First-principles data

Compound	Space group	Method	Result
HfZr3SiC2	Cmcm	HSE06	volume of the conventional unit cell (Z = 4) 444.3 Å³
MgBeTe2	P2/m	r2SCAN+rVV10	unit cell volume (Z = 2) 196.6 Å³
Li3TlI4	Cmmm	r2SCAN+D3(BJ)	volume of the conventional unit cell 495.9 Å³; number of atoms in the cell 16
orthorhombic BaNb2O6	C2221	HSE06	unit-cell volume (72 atoms) 993.6 Å³